Calculated properties

| compound | symmetry | system | functional | remark | result |
|---|---|---|---|---|---|
| C21H13CdNO4 | P-1 | - | r²SCAN+rVV10 | - | 11 component of the elastic stiffness tensor in Voigt notation 25.8 GPa; 12 component of the elastic stiffness tensor in Voigt notation 14.0 GPa; 13 component of the elastic stiffness tensor in Voigt notation 20.7 GPa; 22 component of the elastic stiffness tensor in Voigt notation 31.1 GPa; 23 component of the elastic stiffness tensor in Voigt notation 24.1 GPa; 33 component of the elastic stiffness tensor in Voigt notation 52.3 GPa |
| RhPt2Te6 | P-31m | - | r²SCAN+rVV10 | - | avg. Bader vol. (Pt) 21.0 Å^3; avg. Bader vol. (Rh) 17.9 Å^3; avg. Bader vol. (Te) 26.9 Å^3 |
| Nb15.7Ti15.1O69.3 glass | - | - | r²SCAN+rVV10 | a learned potential made the glass; this method failed its lab check; its conductivities tend to be low | harmonic (Allen-Feldman) thermal conductivity at 100 K 0.461 W m⁻¹ K⁻¹; harmonic (Allen-Feldman) thermal conductivity at 150 K 0.653 W m⁻¹ K⁻¹; harmonic (Allen-Feldman) thermal conductivity at 200 K 0.790 W m⁻¹ K⁻¹; harmonic (Allen-Feldman) thermal conductivity at 250 K 0.889 W m⁻¹ K⁻¹; harmonic (Allen-Feldman) thermal conductivity at 400 K 1.05 W m⁻¹ K⁻¹; harmonic (Allen-Feldman) thermal conductivity at 500 K 1.11 W m⁻¹ K⁻¹ |
| GaAg9S6 | P1 | - | HSE06 with spin–orbit coupling | - | intrinsic Seebeck coefficient at 600 K -593 μV K⁻¹; intrinsic Seebeck coefficient at 900 K -416 μV K⁻¹ |
| Al24.9P8.4K3.1Ca1.9O61.8 glass | - | - | r²SCAN with HSE06's shift | a learned potential made the glass | calculated Tauc-plot optical bandgap 6.156 eV; n (λ = 633 nm) 1.587 |
| GaIr4Sr2Si3 | P-4m2 | - | r2SCAN meta-GGA | - | V/N 17.8 Å³/atom |
| NiMg6 | P-1 | (0 0 1) surface plane, spin-unpolarized | r2SCAN meta-GGA | - | surface energy 0.82 J m-2 |
| MgNiSn2 | Cmmm | - | r2SCAN meta-GGA | - | calculated band gap with SOC 0.00 eV |